{"compound": "trigonal CaCl6RbSb", "space_group": "P312, trigonal", "method": "PET-OMAD-S+D3(BJ) (machine-learned potential)", "remark": "doubtful: it relaxed to a cell whose proportions differ from the given one's by over 8%", "unit-cell volume (Z = 1) [Å³]": 277.4}
{"compound": "cubic Sb3Sr", "space_group": "Fm-3m, cubic", "method": "GGA-PBEsol", "unit-cell volume [Å³]": 465.0, "number of atoms in the cell": 16, "volume per atom [Å³]": 29.06}
{"compound": "orthorhombic NaOPaSe2", "space_group": "Cmcm, orthorhombic", "method": "r²SCAN", "unit-cell volume [Å³]": 456.8, "number of atoms in the cell": 20}
{"compound": "InAlTe2", "space_group": "R-3m", "method": "SevenNet-l3i5 (machine-learned potential)", "unit-cell volume (hexagonal axes) [Å³]": 352.0, "number of formula units Z": 3}
{"compound": "rhombohedral CN4Zr5", "space_group": "R-3m, rhombohedral", "method": "GGA-PBEsol", "unit-cell volume (hexagonal axes, 30 atoms) [Å³]": 362.0}
{"compound": "Bi2O3", "space_group": "Fdd2", "method": "GGA-PBEsol", "unit-cell volume [Å³]": 654.4, "number of formula units Z": 8, "volume per atom [Å³]": 16.36}
{"compound": "monoclinic BiO4Sc", "space_group": "P2/c, monoclinic", "method": "HSE", "unit-cell volume [Å³]": 149.9, "number of atoms in the cell": 12}
{"compound": "monoclinic MgP4O11 (magnesium ultraphosphate)", "space_group": "P21/c, monoclinic", "method": "r²SCAN", "unit-cell volume [Å³]": 833.9, "number of formula units Z": 4}
{"compound": "GaAlO3", "space_group": "R3m", "method": "PBE+D4", "unit-cell volume (hexagonal axes, 30 atoms) [Å³]": 294.8, "volume per atom [Å³]": 9.828}
{"compound": "trigonal Nb2C (diniobium carbide)", "space_group": "P-3m1, trigonal", "method": "r²SCAN", "unit-cell volume [Å³]": 42.37, "number of atoms in the cell": 3, "volume per atom [Å³]": 14.12}
{"compound": "tetragonal GeTaV", "space_group": "P4/nmm, tetragonal", "method": "optB88-vdW", "unit-cell volume [Å³]": 93.02, "number of atoms in the cell": 6}
{"compound": "rutile-type zirconia", "space_group": "P42/mnm, tetragonal", "method": "r²SCAN", "unit-cell volume [Å³]": 77.04, "number of formula units Z": 2}
{"compound": "hexagonal Bi5Hf3In", "space_group": "P6/mmm, hexagonal", "method": "r²SCAN", "unit-cell volume (9 atoms) [Å³]": 283.4, "volume per atom [Å³]": 31.49}
{"compound": "rhombohedral Ag3Sc3Se8Ti", "space_group": "R-3m, rhombohedral", "method": "r²SCAN", "unit-cell volume (hexagonal axes, 45 atoms) [Å³]": 1033}
{"compound": "monoclinic Hf7S12Y", "space_group": "C2/m, monoclinic", "method": "r²SCAN", "unit-cell volume (40 atoms) [Å³]": 826.0}
{"compound": "InSnSb", "space_group": "F-43m", "method": "r²SCAN", "unit-cell volume [Å³]": 371.2, "number of formula units Z": 4}